Calculated properties

Task: estimate the r2SCAN meta-GGA result for clinoenstatite (magnesium metasilicate) (space group No. 14).
Answer: average net Bader charge per Mg atom 1.77 e, average net Bader charge per Si atom 3.32 e and average net Bader charge per O atom -1.70 e

Task: estimate the r²SCAN with HSE06 band edges result for a germanium substitutional on arsenic in As1 Ca1 Cu1 (space group No. 194).
Answer: acceptor ionization energy (0/−1) 0.01 eV and (0/−1) level's depth below the conduction band minimum 0.51 eV

Q: What does r²SCAN with HSE06 band edges give for an interstitial hydrogen atom in F5 Li1 Ti1 (space group No. 15)?
A: The (+1/0) level relative to the valence band maximum is 5.28 eV and the acceptor ionization energy (0/−1) is 6.23 eV.

Task: estimate the BEEF-vdW, on RPBE's structures result for a Bi1 C1 Y3(110) slab (space group No. 65).
Answer: O adsorption energy (BEEF-vdW) -3.39 eV

Task: estimate the r2SCAN meta-GGA result for thallium tetrafluoroaluminate (space group No. 123).
Answer: band gap pressure coefficient 1.2 meV/GPa, calculated V(dE_g/dV) -0.08 eV, calculated V(∂E<sub>g</sub>^dir/∂V) 0.64 eV and bulk modulus 65.9 GPa

Task: estimate the r2SCAN meta-GGA result for glassy In<sub>0.7</sub>Zn<sub>0.16</sub>Si<sub>0.14</sub>O<sub>1.49</sub> (remark: a learned potential made the glass).
Answer: static dielectric constant ε<sub>0</sub> 13.947

Q: What does r2SCAN meta-GGA give for Ca1 O5 Ti2 (space group No. 55)?
A: The average second-order on-site IFC of Ca atoms is 107 N/m, the average second-order on-site IFC of Ti atoms is 390 N/m and the average second-order on-site IFC of O atoms is 210 N/m.

Q: What does r2SCAN meta-GGA give for Cs1 K1 Li2 Se2 (space group No. 99)?
A: The volume per atom is 28 Å³/atom.

Q: What does r²SCAN+rVV10 give for AgSbBr4 (space group C2/c)?
A: The effective hole mass along a direction tilted 4° from the normal to the a–b plane is 0.28 m_e, the hole effective mass along [010] is 0.85 m_e and the valence-band hole effective mass at an angle of 4° to a is 2.5 m_e.

Task: estimate the HSE06 hybrid DFT result for Cs2 K1 Ta1 Te4 (space group No. 121).
Answer: calculated smallest direct gap 2.07 eV, calculated band gap with SOC 1.91 eV and calculated smallest direct gap including spin–orbit coupling (SOC) 1.91 eV

Q: What does r2SCAN meta-GGA give for Ca2 Ge1 Zn5 (space group No. 63)?
A: The mean atoms-in-molecules (AIM) basin volume for Ca is 14.1 Å^3, the mean atoms-in-molecules (AIM) basin volume for Zn is 19.0 Å^3 and the mean atoms-in-molecules (AIM) basin volume for Ge is 30.4 Å^3.

Task: estimate the LDA+U result for C<sub>14</sub>H<sub>14</sub>Cl<sub>2</sub>N<sub>2</sub>OZn (space group No. 2) (P = 3 GPa).
Answer: calculated band-gap energy 1.7 eV

Q: What does r2SCAN meta-GGA give for Zr9Ni2P4 (space group P4/mbm)?
A: The electric field gradient V<sub>zz</sub> at Ni is 0.67 ×10²¹ V/m², the Ni-site field-gradient asymmetry parameter is 0.10, the absolute value of the nuclear quadrupole coupling constant of nickel is 2.62 MHz, the maximum nickel nuclear quadrupole resonance (NQR) frequency is 1.31 MHz, the electric field gradient V<sub>zz</sub> at P is 0.73 ×10²¹ V/m² and the P-site field-gradient asymmetry parameter is 0.59.

Task: estimate the HSE06 hybrid DFT result for Cu on Sn's site in amorphous SnO2 (mean over sites) (remark: this method missed its lab check; a learned potential made the glass; often inside a band).
Answer: vertical trap level above the valence band edge for q = -1 → -2 2.85 eV and vertical (Franck–Condon) -1 → -2 transition level below the CBM -0.52 eV

Q: What does r²SCAN+U give for F6 Mn1 Zn2 (space group No. 146)?
A: The E<sub>hull</sub> is 69 meV/atom and the ρ<sub>calc</sub> is 4.28 g cm⁻³.

Q: What does G0W0 with spin-orbit coupling give for Al2 Au2 Ba3 O5 (space group No. 199)?
A: The calculated band-gap energy is 3.3 eV.

Q: What does r2SCAN meta-GGA give for Co1 La1 Mn1 P2 (space group No. 119)?
A: The incompressibility is 89 GPa.

Task: estimate the r2SCAN meta-GGA result for Pt2 Ti1 Zn1 (space group No. 59).
Answer: density of states at the Fermi level 0.35 per eV per atom

Task: estimate the r2SCAN meta-GGA result for Co1 Cu1 Ge2 La1 (space group No. 119).
Answer: incompressibility 103 GPa

Task: estimate the r2SCAN meta-GGA result for Al1 P1 Si1 (space group No. 160).
Answer: phonon cutoff frequency 504 cm⁻¹, highest zone-centre LO frequency 504 cm⁻¹, mean vibrational frequency 315 cm⁻¹, Θ<sub>D</sub> from the first moment of the phonon DOS 605 K, maximum phonon gap 0 cm⁻¹ and energy of zero-point lattice vibrations 58.7 meV/atom

Q: What does r2SCAN meta-GGA give for a neutral In-on-Sb antisite (next to 4 In) in In3Ga3As2Sb4 (space group Cm) (36-atom cell)?
A: The mean radial shift ⟨Δr⟩ of the defect's first neighbours (negative if inward) is -0.036 Å and the greatest distance moved by any host atom is 0.159 Å.

Task: estimate the r²SCAN with HSE06 band edges result for a zirconium substitutional on yttrium in perovskite lanthanum yttrium oxide (remark: further charges may be stable).
Answer: (+1/0) level relative to the valence band maximum 5.26 eV, donor ionization energy (+1/0) 1.05 eV, (0/−2) level relative to the valence band maximum 5.43 eV, (0/−2) level's depth below the conduction band minimum 0.88 eV, (−2/−3) level relative to the valence band maximum 5.56 eV and (−2/−3) level's depth below the conduction band minimum 0.75 eV

Task: estimate the r²SCAN+rVV10 result for P-3m1 MgCl2(0001) on R-3m B6As(0001).
Answer: work of separation 0.216 J/m², shortest interfacial contact distance 3.37 Å and interface dipole Δ -0.322 eV

Q: What does r2SCAN meta-GGA give for Ba2 Cu1 O3 (space group No. 71)?
A: The lowest q = 0 optical phonon frequency ν<sub>opt</sub> (minus sign if imaginary) is 89.16 cm⁻¹.

Task: estimate the r2SCAN meta-GGA result for Ag1 Al2 Ba1 (space group No. 63).
Answer: ⟨ε<sub>2</sub>^inter⟩ (800–2500 nm) 20

Task: estimate the r2SCAN meta-GGA result for Ag1 F6 Na2 (space group No. 14).
Answer: E<sub>hull</sub> 4 meV/atom, atomization energy per atom 3.06 eV atom⁻¹ and ρ<sub>calc</sub> 3.51 g cm⁻³

Task: estimate the r²SCAN + spin-orbit coupling result for free carriers (electrons) in In1 P3 Sr3 (space group No. 62).
Answer: maximum S²σ/τ at 300 K 6.1 ×10¹⁰ W/(m K² s), maximum S²σ/τ at 600 K 18 ×10¹⁰ W/(m K² s) and maximum S²σ/τ at 900 K 28 ×10¹⁰ W/(m K² s)

Task: estimate the r²SCAN+rVV10 with HSE06 band edges result for a fluorine substitutional on selenium in α-tin selenide (space group No. 62) (at the chemical potential limit most favorable to the defect) (remark: further charges may be stable).
Answer: ΔE<sub>f</sub>(q = +1) with the Fermi energy at the VBM 0.30 eV and ΔE<sub>f</sub>(q = -1) with the Fermi energy at the VBM 2.23 eV

Q: What does r²SCAN+U give for Ga1 In1 Mo2 O8 (space group No. 164)?
A: The E<sub>hull</sub> is 178 meV/atom and the ρ<sub>calc</sub> is 4.19 g cm⁻³.

Task: estimate the r2SCAN meta-GGA result for V2Ni3Si (space group P63/mmc).
Answer: magnetisation μ<sub>0M</sub> 0.64 T and DOS spin polarization at E<sub>F</sub> 2 %

Q: What does r²SCAN+U+rVV10 give for CsTlMnBr4 (space group P21/m)?
A: The E<sub>hull</sub> is 45 meV/atom, the ρ<sub>calc</sub> is 4.85 g cm⁻³ and the formation enthalpy with spin-orbit coupling is -1.373 eV atom⁻¹.

Q: What does evGW0@PBEsol give for chalcopyrite CuBSe2 (space group I-42d)?
A: The calculated band-gap energy is 2.1 eV.